DFT results

formula & space group & system & method & result \\
\hline
TaMoC & P4/nmm, #129 & - & r²SCAN & a-axis plasma energy 6.2 eV; Drude plasma energy ħω_p in the c direction 5.7 eV \\
ErCuO2 & R-3m & - & HSE & enthalpy of formation -2.56 eV atom⁻¹ \\
SnSb2F8 & C2/m, #12 & - & r2SCAN + SOC & spin splitting of the valence band 0.00 meV; valence-band spin-splitting coefficient α 0.00 eV Å; conduction band spin-splitting energy 0.00 meV; conduction-band spin-splitting coefficient α 0.00 eV Å \\
Sr3Bi4O9 & Cc, #9 & - & HSE & calculated smallest direct band-gap energy E_g,dir 3.80 eV; calculated band gap including spin-orbit coupling 3.28 eV; theoretical density 7.73 g/cc; signed distance to the hull of all other phases (positive above) 102 meV atom⁻¹ \\
moncheite (PtTe2) & - & at 300 K & r2SCAN+rVV10 & cubic anharmonic force as a percentage of the harmonic force at classical thermal displacements 18; 100 × τ_4ph⁻¹/τ_total⁻¹ for heat-carrying modes 7; percentage contribution of tunneling to thermal conductivity 0.00 \\
C10H13Br2N & Fdd2, #43 & - & r2SCAN+rVV10 & carbon 2p occupation number per atom 2.9; band center ε_2p − E_VBM of occupied C states -5.68 eV; hydrogen 1s occupation number per atom 0.7; band center ε_1s − E_VBM of occupied H states -6.41 eV; nitrogen 2p occupation number per atom 3.5; band center ε_2p − E_VBM of occupied N states -5.42 eV \\
Sr3Sb & Pnma, #62 & - & r2SCAN+rVV10 & 4d-projected local density of states at the Fermi level per eV per strontium atom 0.32; 5s-projected local density of states at the Fermi level per eV per antimony atom 0.002; 5p-projected local density of states at the Fermi level per eV per antimony atom 0.087 \\
ScInS3 & Cmc2_1, #36 & - & r2SCAN+rVV10 & min. optical phonon freq. (Γ point) 18 cm⁻¹; maximum phonon frequency ω_max at the Gamma point (no NAC) 351 cm⁻¹ \\